First-principles data

Compound & Symmetry & Method & E$_f$ [eV per atom] \\
\hline
Hg5SSeTe3 & R3m & r2SCAN & -0.18 \\